{"compound": "Ba2CdS3", "space_group": "Pnma", "method": "DFT (PBEsol)", "unit cell volume (Z = 4) [Å³]": 650.5}
{"compound": "Y2Zr2BiSb", "space_group": "Cmcm, no. 63", "method": "SevenNet-0 (machine-learned potential)", "unit cell volume [Å³]": 627.4, "number of atoms in the cell": 24, "volume per atom [Å³]": 26.14}
{"compound": "HgMgTe2", "space_group": "R3m, no. 160", "method": "LAK", "unit cell volume (hexagonal axes, 12 atoms) [Å³]": 434.8, "volume per atom [Å³]": 36.23}
{"compound": "HfZr3N4", "space_group": "R-3m", "method": "DFT (PBEsol)", "unit cell volume (hexagonal axes, 24 atoms) [Å³]": 280.6, "volume per atom [Å³]": 11.69}
{"compound": "LiGaF4", "space_group": "C222_1, no. 20", "method": "DFT (r2SCAN)", "unit cell volume (24 atoms) [Å³]": 277.4}
{"compound": "NaMnIBr2", "space_group": "P2_1/m, no. 11", "method": "r2SCAN+U+rVV10", "unit cell volume (Z = 2) [Å³]": 303.4}
{"compound": "CsCl-type CsI", "method": "DFT (PBE)", "unit cell volume (2 atoms) [Å³]": 101.9}
{"compound": "rhombohedral Bi2Se3", "method": "DFT (PBEsol)", "unit cell volume (hexagonal axes, 15 atoms) [Å³]": 424.1, "volume per atom [Å³]": 28.27}
{"compound": "Hg2CdSe3", "space_group": "Imm2, no. 44", "method": "DFT (r2SCAN)", "unit cell volume [Å³]": 351.8, "number of atoms in the cell": 12, "volume per atom [Å³]": 29.32}
{"compound": "La2Pt8NiPd", "space_group": "P6/mmm, no. 191", "method": "r2SCAN+rVV10", "unit cell volume [Å³]": 430.6, "number of atoms in the cell": 24}
{"compound": "Ba2ZnSi2O7", "space_group": "C2/c", "method": "DFT (r2SCAN)", "unit cell volume (Z = 4) [Å³]": 714.7}
{"compound": "TlPF6", "space_group": "R-3m, no. 166", "method": "DFT (PBEsol)", "remark": "doubtful: two programs disagree under PBEsol", "unit cell volume (hexagonal axes) [Å³]": 361.1, "number of atoms in the cell": 24, "volume per atom [Å³]": 15.05}
{"compound": "Ga2Al2SbPAs2", "space_group": "Ama2, no. 40", "method": "GFN1-xTB (tight binding)", "unit cell volume [Å³]": 751.1, "number of formula units Z": 4, "volume per atom [Å³]": 23.47}
{"compound": "Sr2Cu2CdO2Se2", "space_group": "I4/mmm, no. 139", "method": "GAM", "unit cell volume [Å³]": 358.9, "number of atoms in the cell": 18}
{"compound": "Ta4NbV2", "space_group": "Cmmm", "method": "DFT (PBEsol)", "unit cell volume (Z = 2) [Å³]": 231.5}
{"compound": "C5H5NO3", "space_group": "P-1, no. 2", "method": "r2SCAN+D3(BJ)", "unit cell volume (28 atoms) [Å³]": 257.7}